Computed values

Calculations on SnPtSSe3 [P3m1] with PBE+D3(BJ) yield a unit cell volume of 131.4 Å³ and a number of formula units Z of 1.
With GGA-PBEsol, we obtain for Al3As2Sb [I-4m2] a unit cell volume of 298.0 Å³ and a number of atoms in the cell of 12.
With DFT-LDA, we obtain for RbNaPb2Cl6 [P4/mmm] a unit cell volume (10 atoms) of 331.6 Å³.
Calculations on Ba2CoAuN2 [Pmmm] with MACE-MPA-0 (machine-learned potential) yield a unit cell volume (Z = 1) of 123.7 Å³.
Calculations on SrMgPF [P4/nmm] with PET-MAD-S 1.6+D3(BJ) (machine-learned potential) yield a unit cell volume (Z = 2) of 155.4 Å³ and a volume per atom of 19.43 Å³.
With GGA-PBE, we obtain for Ni [Fm-3m] a unit cell volume (4 atoms) of 43.55 Å³.
Calculations on Sr2CaGaN3 [P4/mmm] with r2SCAN meta-GGA yield a unit cell volume (7 atoms) of 128.8 Å³.
With r2SCANh, we obtain for SrCd15Be8O24 [P1] a unit cell volume of 579.8 Å³, a number of atoms in the cell of 48 and a volume per atom of 12.08 Å³.
With PET-MAD-S 1.6+D3(BJ) (machine-learned potential), we obtain for FrGaS2 [C2/c] a unit cell volume of 515.5 Å³, a number of formula units Z of 4 and a volume per atom of 32.22 Å³.
With GGA-PBE, we obtain for Fe2Co2PtNi [P4mm] a unit cell volume of 72.73 Å³, a number of formula units Z of 1 and a volume per atom of 12.12 Å³.
With r2SCAN meta-GGA, we obtain for Co3Al [P4/mmm] a unit cell volume of 45.40 Å³ and a number of atoms in the cell of 4.
With r2SCAN meta-GGA, we obtain for Ti2Ru3Ga [P-3m1] a unit cell volume of 168.7 Å³ and a number of formula units Z of 2.
Calculations on LiF2H [R-3m] with GGA-PBEsol yield a unit cell volume (hexagonal axes, 12 atoms) of 101.6 Å³.
With SevenNet-l3i5+D3(BJ) (machine-learned potential), we obtain for Sr4Bi2O [I4/mmm] a unit cell volume of 435.3 Å³, a number of atoms in the cell of 14 and a volume per atom of 31.10 Å³.
Calculations on HfPtNi4 [F-43m] with GGA-PBEsol yield a unit cell volume of 296.7 Å³ and a number of atoms in the cell of 24.
With r2SCAN meta-GGA, we obtain for cubic BAs [F-43m] a unit cell volume of 109.6 Å³ and a number of atoms in the cell of 8.